DFT results

Q: What does r2SCAN with spin–orbit coupling give for C$_{13}$H$_9$NO$_6$ [P-1]?
A: The valence spin splitting is 0.00 meV, the valence spin splitting coefficient α is 0.00 eV Å, the conduction spin splitting is 0.00 meV and the conduction spin splitting coefficient α is 0.00 eV Å.

Q: What does r2SCAN with spin–orbit coupling give for C$_6$H$_8$Cu$_2$Mo$_3$N$_6$O$_{10}$ [P-1]?
A: The valence spin splitting is 0.00 meV, the valence spin splitting coefficient α is 0.00 eV Å, the conduction spin splitting is 0.00 meV and the conduction spin splitting coefficient α is 0.00 eV Å.

Task: estimate the r2SCAN with spin–orbit coupling result for AlGaBaO$_4$ [C2].
Answer: valence spin splitting 0.00 meV and conduction spin splitting 0.00 meV

Task: estimate the r2SCAN with spin–orbit coupling result for CsK2I3 [Immm].
Answer: valence spin splitting 0.00 meV, valence spin splitting coefficient α 0.00 eV Å, conduction spin splitting 0.00 meV and conduction spin splitting coefficient α 0.00 eV Å

Task: estimate the r2SCAN with spin–orbit coupling result for lithium tetraamidoaluminate (LiAl(NH$_2$)$_4$) [P2$_1$/c].
Answer: valence spin splitting 0.00 meV, valence spin splitting coefficient α 0.00 eV Å, conduction spin splitting 0.00 meV and conduction spin splitting coefficient α 0.00 eV Å

Q: What does r2SCAN with spin–orbit coupling give for FrSbBrF$_3$ [P-1]?
A: The valence spin splitting is 0.00 meV, the valence spin splitting coefficient α is 0.00 eV Å, the conduction spin splitting is 0.00 meV and the conduction spin splitting coefficient α is 0.00 eV Å.

Task: estimate the r2SCAN with spin–orbit coupling result for VLiCs$_2$O$_4$ [Cmc2$_1$].
Answer: valence spin splitting 3 meV and conduction spin splitting 0.00 meV

Task: estimate the r2SCAN with spin–orbit coupling result for C$_{10}$H$_{17}$N$_5$O$_5$ [P2$_1$].
Answer: valence spin splitting 0.00 meV and conduction spin splitting 0.00 meV

Q: What does r2SCAN with spin–orbit coupling give for VHSe$_2$ [R3m]?
A: The valence spin splitting is 1 meV and the conduction spin splitting is 10 meV.

Q: What does r2SCAN with spin–orbit coupling give for ordered Cs$_{1.5}$Na$_{0.5}$AgBi [Pm]?
A: The valence spin splitting is 150 meV, the valence spin splitting coefficient α is 1.3 eV Å, the conduction spin splitting is 35 meV and the conduction spin splitting coefficient α is 0.84 eV Å.

Q: What does r2SCAN with spin–orbit coupling give for InNaF$_4$ [P3$_1$]?
A: The valence spin splitting is 0.00 meV and the conduction spin splitting is 0.00 meV.

Task: estimate the r2SCAN with spin–orbit coupling result for Rb2Mg3Cl8 [C2/m].
Answer: valence spin splitting 0.00 meV, valence spin splitting coefficient α 0.00 eV Å, conduction spin splitting 0.00 meV and conduction spin splitting coefficient α 0.00 eV Å

Task: estimate the r2SCAN with spin–orbit coupling result for C$_7$H$_7$ClN$_2$ [P-1].
Answer: valence spin splitting 0.00 meV, valence spin splitting coefficient α 0.00 eV Å, conduction spin splitting 0.00 meV and conduction spin splitting coefficient α 0.00 eV Å

Task: estimate the r2SCAN with spin–orbit coupling result for K$_2$HBr [Pnma].
Answer: valence spin splitting 0.00 meV, valence spin splitting coefficient α 0.00 eV Å, conduction spin splitting 0.00 meV and conduction spin splitting coefficient α 0.00 eV Å

Q: What does r2SCAN with spin–orbit coupling give for Na6U2Mo4O21 [P-1]?
A: The valence spin splitting is 0.00 meV, the valence spin splitting coefficient α is 0.00 eV Å, the conduction spin splitting is 0.00 meV and the conduction spin splitting coefficient α is 0.00 eV Å.

Q: What does r2SCAN with spin–orbit coupling give for IrAgCs$_2$Cl$_6$ [Fm-3m]?
A: The valence spin splitting is 0.00 meV, the valence spin splitting coefficient α is 0.00 eV Å, the conduction spin splitting is 0.00 meV and the conduction spin splitting coefficient α is 0.00 eV Å.